PtSeS on PdSe2 by r2SCAN+rVV10 → binding energy Eb 15.8 meV Å⁻², interlayer distance 3.16 Å, interfacial dipole 0.200 eV
vertical ZrSe2/WTeS heterostructure of monolayers by r2SCAN+rVV10 → binding energy Eb 15.6 meV Å⁻², interlayer distance 3.37 Å, interfacial dipole 0.0352 eV
vertical PtS2/PtTeS heterostructure of monolayers by r2SCAN+rVV10 → binding energy Eb 15.23 meV Å⁻², interlayer distance 3.256 Å, interfacial dipole -0.122 eV
MgAl2S4 on SnSb2Te4 by r2SCAN+rVV10 → binding energy Eb 12.9 meV Å⁻², interlayer distance 3.61 Å, interfacial dipole -0.0929 eV
GeBi2Te4 on WSe2 by r2SCAN+rVV10 → binding energy Eb 15.60 meV Å⁻², interlayer distance 3.593 Å
vertical In2Se3-tet/GeS heterostructure of monolayers by r2SCAN+rVV10 → binding energy Eb 14.90 meV Å⁻², interlayer distance 3.357 Å, interfacial dipole -0.061 eV
vertical MoS2/WSeTe heterostructure of monolayers by r2SCAN+rVV10 → binding energy Eb 18.0 meV Å⁻², interlayer distance 3.64 Å, interfacial dipole 0.141 eV
vertical CdCl2/PtTe2 heterostructure of monolayers by r2SCAN+rVV10 → binding energy Eb 10.9 meV Å⁻², interlayer distance 3.57 Å, interfacial dipole -0.0463 eV
CdBr2 on MoTe2 by r2SCAN+rVV10 → binding energy Eb 12.3 meV Å⁻², interlayer distance 3.74 Å, interfacial dipole -0.0369 eV
vertical PdS2/MoSeS heterostructure of monolayers by r2SCAN+rVV10 → binding energy Eb 16.80 meV Å⁻², interlayer distance 3.214 Å, interfacial dipole -0.085 eV
vertical CdI2/PbFI heterostructure of monolayers by r2SCAN+rVV10 → binding energy Eb 9.27 meV Å⁻², interlayer distance 3.83 Å, interfacial dipole 0.0384 eV
vertical CF/InSe heterostructure of monolayers by r2SCAN+rVV10 → binding energy Eb 11.8 meV Å⁻², interlayer distance 3.05 Å
vertical MoxW1−xSe2 (x = 0.25)/SnSb2Te4 heterostructure of monolayers by r2SCAN+rVV10 → binding energy Eb 15.7 meV Å⁻², interlayer distance 3.62 Å, interfacial dipole -0.00312 eV
vertical PtSSe/HfS2 heterostructure of monolayers by r2SCAN+rVV10 → binding energy Eb 14.40 meV Å⁻², interlayer distance 3.395 Å, interfacial dipole -0.063 eV